Computed values

With r²SCAN with HSE06's shift, we obtain for amorphous Sn59Zn25In9Ga7 oxide (remark: a learned potential made the glass) a refractive index at 633 nm of 2.083.